According to r²SCAN, monoclinic Ba₂InSbP [P2₁/m] (at p = 0.5 GPa) has a first-shell P bond distance (max.) of 2.508 angstrom and a relative volume variation of -1.751 %.